Mg4Pd3Au (R-3m) / HSE06 / unit cell volume (hexagonal axes) 391.9 Å³ / number of atoms in the cell 24
SiSn (I-4m2) / PBE / unit cell volume 87.38 Å³ / number of formula units Z 2
cubic NaB6 (No. 221) / PBE / unit cell volume (7 atoms) 72.24 Å³
HfCrAl4 (Pmma) / MACE-MPA-0 (machine-learned potential) / unit cell volume (12 atoms) 196.8 Å³
rhombohedral AlGa3Co4 (No. 166) / r2SCAN / unit cell volume (hexagonal axes) 274.4 Å³ / number of atoms in the cell 24
monoclinic WSSe (No. 8) / PET-MAD-S 1.6+D3(BJ) (machine-learned potential) / unit cell volume 465.0 Å³ / number of atoms in the cell 24
tetragonal LaTeBr (No. 129) / r2SCAN+D4 / unit cell volume (Z = 2) 184.1 Å³
tetragonal Ga2CaPo4 (No. 97) / PBEsol / unit cell volume 449.7 Å³ / number of formula units Z 2
trigonal Ir5Ag3S9 (No. 157) / HSE06 / unit cell volume (Z = 2) 647.7 Å³
trigonal FeMnTe2 (No. 164) / MACE-MPA-0 (machine-learned potential) / unit cell volume (Z = 1) 83.11 Å³
ilmenite-type SnCaO3 / PBE0 / unit cell volume (hexagonal axes) 400.2 Å³ / number of formula units Z 6 / volume per atom 13.34 Å³
monoclinic Ir3Y3Si (No. 12) / r2SCAN / unit cell volume 569.0 Å³ / number of atoms in the cell 28